DFT results

We ran r²SCAN+rVV10 on LiNb6Cl19 (Pmma) and found that its mean net atomic charge of Li from Bader analysis is 0.91 e, its mean net atomic charge of Nb from Bader analysis is 1.74 e and its mean net atomic charge of Cl from Bader analysis is -0.60 e.

When Nd5Ge3C (P63/mcm) is calculated with r2SCAN, the average Bader volume per Nd atom is 21.7 Å3, the average Bader volume per Ge atom is 34.3 Å3 and the average Bader volume per C atom is 18.2 Å3.